Within r²SCAN, SrV₂ (space group P4₃32) (remark: not the ground state) is found to have a magnetic moment of 2.23 μB per formula unit.

CoRu₁₁ (space group Pmm2) was studied in LAK (remark: another spin order may be lower), where its net magnetic moment equals 1.80 μB/formula unit.